| crystal | symmetry | system | theory | remark | result |
|---|---|---|---|---|---|
| monopotassium phosphate | P-1, triclinic | p-type conduction | HSE06 + spin-orbit coupling | The holes are so heavy that they may hop rather than move in bands, which the calculation assumes | peak τ-scaled power factor σS²/τ at 300 K 3.3 ×10¹⁰ W/(m K² s); peak τ-scaled power factor σS²/τ at 600 K 3.1 ×10¹⁰ W/(m K² s); peak τ-scaled power factor σS²/τ at 900 K 2.9 ×10¹⁰ W/(m K² s) |
| MgPtIn | F-43m | - | SevenNet-l3i5 (machine-learned potential) | - | average volume per atom 21.7 Å3/atom |
| Ga4In2Te3S3 | Cm, monoclinic | two-dimensional crystal, 2 ML | HSE06+D3(BJ) | - | computed VBM–CBM gap 1.75 eV |
| Cu2AuSbS4 | I-42m, tetragonal | uniaxial strain ∥ [001]: -2% | MGGAC | - | D(E) averaged from about 0.2 eV below to about 0.2 eV above EF 0.032 states/eV per atom |
| Ca3LaSe4 | Cmmm | - | r2SCAN+rVV10 | - | avg. Bader vol. (Ca) 14.0 Å3; avg. Bader vol. (La) 22.8 Å3; avg. Bader vol. (Se) 36.5 Å3 |
| AlSc3N | Cmmm, orthorhombic | - | DFT (r2SCAN) | - | reflectance trough wavelength 720 nm; reflectance at the dip 45 % |
| BiCa2Na3O6 | Fddd, orthorhombic | - | DFT (r2SCAN) | - | minimum bismuth–oxygen bond distance d_min 2.13 Å; minimum calcium–oxygen bond distance d_min 2.33 Å; minimum sodium–oxygen bond distance d_min 2.40 Å |
| C14S4F8(001) | P21/c, monoclinic | - | r2SCAN+D4 | - | γ_surf 0.08 J m-2 |
| GeSi4C4Sn | Cm, monoclinic | - | DFT (r2SCAN) | - | unit cell dimension a 5.566 Å; unit-cell edge length b 17.91 Å; unit-cell edge length c 3.106 Å |
| GaCuSr2O3S | P4/nmm, tetragonal | electrons in the conduction band | HSE06 + spin-orbit coupling | - | thermopower S with 1e+18 carriers/cm³ at 600 K -437 μV K⁻¹; thermopower S with 1e+19 carriers/cm³ at 600 K -244 μV K⁻¹; thermopower S with 1e+20 carriers/cm³ at 600 K -85 μV K⁻¹ |
| AlTlSiO4 | Pnma, orthorhombic | Eu at the Tl position (Eu_Tl), under the most favorable growth conditions for the defect | r2SCAN with HSE06 band edges | further charges may be stable | formation energy (EF = Eg/2) -0.24 eV |
| B3N2P | I-4m2, tetragonal | -1.5% (110) biaxial strain | hybrid DFT (HSE06) | - | computed Eg (direct) 2.555 eV |
| CuPd9Co2 | P4/mmm, tetragonal | - | DFT (r2SCAN) | - | Co 3d projected DOS at the Fermi level (states/eV per Co atom) 0.87; Pd 4d projected DOS at the Fermi level (states/eV per Pd atom) 0.89; Cu 3d projected DOS at the Fermi level (states/eV per Cu atom) 0.22 |
| chalcopyrite zinc tin nitride | - | Al at the Zn position (Al_Zn) | hybrid DFT (HSE06) | - | (+1/0) donor level above the valence band 1.17 eV; (+1/0) donor level below the conduction band 0.00 eV |
| Zn3Pt4V | P4/mmm, tetragonal | - | DFT (r2SCAN) | - | magnitude of the V spin magnetic moment with spin-orbit coupling 1.55 μB |
| Sn2Pt3NiLa4 | Cm, monoclinic | -1% (010) biaxial strain | DFT (r2SCAN) | - | distance from tin to the furthest atom in its first coordination sphere 2.890 Å; (010) out-of-plane strain 1.287 % |